Computed values

Formula	Space group	Method	Remark	Result
hexagonal Rb2OsO4	P-62m, no. 189	DFT-r2SCAN	-	volume of the conventional unit cell (Z = 1) 124.0 Å³; volume per atom 17.71 Å³
sanmartinite (zinc tungsten oxide)	-	DFT-HSE06	-	volume of the conventional unit cell 132.5 Å³; number of formula units Z 2
tetragonal PtAg2Zn	P4/mmm, no. 123	DFT-r2SCAN	-	volume of the conventional unit cell (4 atoms) 62.72 Å³
hexagonal Li8GeO6	P6_3cm, no. 185	MACE-MPA-0 (machine-learned potential)	-	volume of the conventional unit cell (30 atoms) 292.4 Å³
tetragonal CaGe2 (calcium digermanide)	I4_1/amd, no. 141	DFT-PBEsol	-	volume of the conventional unit cell 274.6 Å³; number of formula units Z 4
monoclinic Cu2CdSiTeSe3	Cm, no. 8	DFT-r2SCAN	-	volume of the conventional unit cell (Z = 2) 379.7 Å³
cupric molybdate-III	-	r²SCAN+U	-	volume of the conventional unit cell (Z = 2) 133.9 Å³; volume per atom 11.16 Å³
Zr2S2SeTe	P21/m	PET-OMat-S (machine-learned potential)	doubtful: it relaxed to a cell whose proportions differ from the given one's by over 8%	volume of the conventional unit cell 372.3 Å³; number of atoms in the cell 12
3R-tantalum disulphide	R3m, no. 160	optB88-vdW	-	volume of the conventional unit cell (hexagonal axes) 175.9 Å³; number of atoms in the cell 9
chalcopyrite silver indium disulfide	I-42d, no. 122	HISS	-	volume of the conventional unit cell 391.6 Å³; number of atoms in the cell 16
In4GaSb3Te3	Pmm2	DFT-PBEsol	-	volume of the conventional unit cell (11 atoms) 374.0 Å³; volume per atom 34.00 Å³
MgAlB4	Immm	PET-OMat-S (machine-learned potential)	-	volume of the conventional unit cell 107.2 Å³; number of formula units Z 2; volume per atom 8.934 Å³